First-principles data

Formula  Symmetry  Functional  Result
LiCoSn4  I4/mcm  r²SCAN+rVV10  unit cell volume 475.2 Å³; number of formula units Z 4
LaSc3  P-6m2  DFT-HSE06  unit cell volume 112.5 Å³; number of formula units Z 1; volume per atom 28.12 Å³